Calculated properties

Ni4MoP (space group #6) by r2SCAN -> unit-cell volume 273.6 Å³, number of formula units Z 4
Ba2CoRuO6 (space group C2/m) by r2SCAN+U -> unit-cell volume (Z = 4) 534.0 Å³